Tl2PtI4Br2 in #12; r²SCAN+rVV10 shifted to the HSE06 gap; refractive index at long wavelengths 2.64; electronic permittivity 6.96; refractive index at 589 nm 3.28; birefringence at long wavelengths 0.184; birefringence at 589 nm 0.461; onset of direct absorption at 1 per μm 1.80 eV
NbCrP in #62; r2SCAN; shear modulus 133 GPa; Young's modulus 330 GPa; Poisson ratio 0.24; density 7.14 g/cm³; hydrostatic bulk modulus 213 GPa; universal anisotropy index 0.19
MoAs in #187, (11-20) face, 5.0 Å slab; LDA (remark: doubtful: it includes the strain energy of another functional's geometry); surface energy 1.82 J/m2
SiSe2(110) grown on Si3Ge(210) [diamond structure (310)]; r²SCAN+rVV10; work of separation 0.27 J/m²; shortest distance across 2.54 Å; interface dipole -0.82 eV
SrGaGeH in #156; r²SCAN shifted to the HSE06 gap; refractive index at 589 nm (across c) 4.52; refractive index at 589 nm (along c) 3.82
CdSb2 in #164; PBEsol; lowest optical phonon at the zone centre (negative if imaginary) 95.13 cm⁻¹
RbHPo in #38; r²SCAN+rVV10; electrons per atom (filled shells, Rb 4p) 6.0; band centre from the Fermi level (filled shells, Rb 4p) -11.37 eV; electrons per atom (filled shells, H 1s) 1.0; band centre from the Fermi level (filled shells, H 1s) -7.27 eV; electrons per atom (filled shells, Po 6p) 4.7; band centre from the Fermi level (filled shells, Po 6p) -1.26 eV
monoclinic HfO2, (Si_Hf–Si_Hf) defect complex; r2SCAN (remark: some electrons of Si_Hf–Si_Hf(-4) may be the host's own; Si_Hf–Si_Hf(-4) may not be converged); transition level above valence band (-2/-4) 4.68 eV
CeThS4 in #123; r2SCAN; formation energy -2.17 eV/atom
Ba4Ir3TaO12 in R-3m, at 300 K; r2SCAN; median free path (heat carriers) 21 nm; median speed (heat carriers) 2.3 km/s; median lifetime (heat carriers) 9.7 ps
Sr3PtSe2 in #63; r²SCAN+rVV10; formation energy -1.83 eV/atom
ScP2S6 in #146; r²SCAN+rVV10; volume 22.6 Å³/atom
TiTa(PO4)3 in #161; r2SCAN; electron Frohlich coupling 7.39; mean longitudinal polar phonon 92 meV
Cu3Sn(021) grown on GeSb2Te4(0001); r²SCAN+rVV10 (remark: this method failed a lab check: work of separation); work of separation 0.59 J/m²
ScRhAl in Imma; r2SCAN; width of hyperbolic range 0.00 eV; mean interband ε2 from 800 to 2500 nm 35
KAgF4 in #140; r²SCAN shifted to the HSE06 gap; onset of direct absorption at 1 per μm 4.29 eV; calculated onset above band gap 0.43 eV; onset of direct absorption at 10 per μm 5.26 eV; direct absorption at 589 nm 0.00 per μm; efficiency of an ideal solar cell 0.5 μm thick by direct absorption 0.0 %
BaSc2Sn2O in #123; r2SCAN; quadrupole coupling size (O) 1.04 MHz; highest NQR line (O) 0.313 MHz
delafossite CuInO2, [1-100], [11-20] shear strain component = +3%; r²SCAN+D3(BJ)+SOC (remark: doubtful); hole mass (harmonic mean over directions) 2.627 m_e
ordered Ga0.75Al0.25P in #215, point defect Mg_Ga, in the growth regime where the defect forms most readily; r²SCAN with HSE06 band edges; formation energy with Fermi level at valence band top (charge 0) 1.57 eV; formation energy with Fermi level at valence band top (charge -1) 1.65 eV
Ti2TaP2 in #127; r2SCAN; states at the Fermi level 0.56 per eV per atom
HfSnO4 in P2/c, temperature: 300; r2SCAN; lattice thermal conductivity in its best direction at 300 K by the Boltzmann equation in r2SCAN 18.14 W/(m K); mean lattice thermal conductivity with one isotope of each element at 300 K by the Boltzmann equation in r2SCAN 16.01 W/(m K); share of the heat-carrying phonons' scattering that is by four-phonon collisions at 300 K by the Boltzmann equation in r2SCAN 2.6 %; free path beyond which half of the heat is carried at 300 K by the Boltzmann equation in r2SCAN 74.7 nm; lattice thermal conductivity along a at 300 K by the Boltzmann equation in r2SCAN 16.76 W/(m K); lattice thermal conductivity along b at 300 K by the Boltzmann equation in r2SCAN 12.79 W/(m K)
amorphous SiO2/HfO2 with an oxide layer of 50% In and 50% Mg; r2SCAN (remark: a learned potential made the glass); threshold shift -0.242 V; added thickness 1.93 Å; energy per cation from its crystalline oxide 0.207 eV
MgAlF6 in #225; r2SCAN; electrons per atom (filled shells, Al 3p) 0.4; band centre from the Fermi level (filled shells, Al 3p) -2.96 eV; electrons per atom (filled shells, F 2p) 5.6; band centre from the Fermi level (filled shells, F 2p) -1.76 eV
BaSr2Ga4 in #71, (013) face, outermost layer Sr, subsurface Ga; r2SCAN; outer atoms move out from slab middle (Sr) -0.27 Å
TiAgZn in #187; PBEsol (remark: without LO-TO splitting); highest zone-center phonon frequency 211 cm-1
SrHPO4 in #2; HSE06; calculated band gap 7.16 eV
Li2ReBr6 in #162, freestanding sheet, number of layers: 1; MACE-MPA-0 (machine-learned potential) (remark: not the ground state; doubtful: it includes the strain energy of another functional's geometry); formation energy -1.02 eV/atom
Sc2ZrAg3 in P4/mmm, on the lattice of Sc2ZrPd3; r²SCAN+SOC; density of states within about 0.2 eV of the Fermi level 0.879 states/eV per atom
YFeAl5 in #123; r2SCAN; Curie Weiss temperature -401 K; magnon bandwidth 404 meV
CsBeCrSe3 in #63; r²SCAN+rVV10; electrons per atom (filled shells, Cs 5p) 6.0; band centre from the valence band top (filled shells, Cs 5p) -8.52 eV; electrons per atom (filled shells, Cr 3d) 4.7; band centre from the valence band top (filled shells, Cr 3d) -2.02 eV; electrons per atom (filled shells, Se 4p) 4.7; band centre from the valence band top (filled shells, Se 4p) -2.45 eV
ordered HgS0.25Te0.75 in #160, in the Cd4STe3 lattice; PBEsol; lowest optical phonon at the zone centre (negative if imaginary) 15.33 cm⁻¹
SrAl2O4 in #14; Boltzmann equation in r²SCAN; share of the lattice thermal conductivity that is tunnelling between modes at 300 K by the Boltzmann equation in r2SCAN 27.17 %; mean width of the phonons, as a share of their frequency, in r2SCAN at 300 K 2.0 %